Q: What does MACE-MPA-0 (machine-learned potential) give for GaInZn₂P₂O₂ in Pm (1:1 superlattice)?
A: The atomic volume is 17.2 Å³/atom.

Task: estimate the an independent-particle absorption spectrum (r²SCAN, shifted to HSE06's gap) result for Y2Ti2O5S2 in I4/mmm.
Answer: calculated blueshift of the optical absorption onset from the electronic band gap 0.84 eV, birefringence value (Δn) at λ = 589 nm 0.059 and real part of the complex refractive index at 589 nm 2.50

Task: estimate the r²SCAN+U result for Mn₅MgO₈ in I-4m2.
Answer: Bader partial charge averaged over Mg sites 1.75 e, Bader partial charge averaged over Mn sites 1.75 e and Bader partial charge averaged over O sites -1.31 e

Q: What does r²SCAN+U give for AuNiRb₂O₄ in Cm?
A: The hole effective mass at 2 degrees from the direction perpendicular to the ab plane is 1.3 m_e, the effective mass of holes at 2° to the a-axis is 8.8 m_e and the hole effective mass along [010] is 44 m_e.